| formula | functional | remark | electron barrier [eV] | hole barrier [eV] |
|---|---|---|---|---|
| VB in contact with InAs(001) | r²SCAN with HSE06 band edges | this method failed its lab check | -0.34 | 0.59 |